{"compound": "La3Ga2Sn3", "space_group": "Cmcm", "system": "(001) surface, ending in half a plane of Ga over 2 La and, on the other side, ending in half a plane of Ga over LaSn3", "method": "r²SCAN", "averaged surface energy E_surf [J m-2]": 1.13, "average tensile surface stress (τ11 + τ22)/2 [N/m]": 0.8}